According to DFT-r2SCAN, Hf₂ZrPt in No. 123 has a states at Fermi level with spin-orbit coupling of 0.79 per eV per atom and a cohesive energy with spin-orbit coupling of 6.26 eV/atom.

According to DFT-r2SCAN, CaIrAl4Si2 in P4/mmm has a states at Fermi level with spin-orbit coupling of 0.18 per eV per atom and a cohesive energy with spin-orbit coupling of 4.61 eV/atom.

According to DFT-r2SCAN, Mg₂Pd₄CuSb in No. 166 has a states at Fermi level with spin-orbit coupling of 0.33 per eV per atom.

At the DFT-r2SCAN level, Yb₂OS₂ in No. 14 shows a states at Fermi level with spin-orbit coupling of 0.43 per eV per atom.

At the DFT-r2SCAN level, Sc₆C₂Bi₃ in No. 139 shows a states at Fermi level with spin-orbit coupling of 0.34 per eV per atom.

At the r2SCAN+rVV10 level, La₄InBiO in No. 63 shows a states at Fermi level with spin-orbit coupling of 0.68 per eV per atom.

At the DFT-r2SCAN level, TiWIr₆ in No. 123 shows a states at Fermi level with spin-orbit coupling of 0.30 per eV per atom and a cohesive energy with spin-orbit coupling of 6.92 eV/atom.

At the DFT-r2SCAN level, HfNbAl₂ in No. 123 shows a states at Fermi level with spin-orbit coupling of 0.49 per eV per atom and a cohesive energy with spin-orbit coupling of 5.27 eV/atom.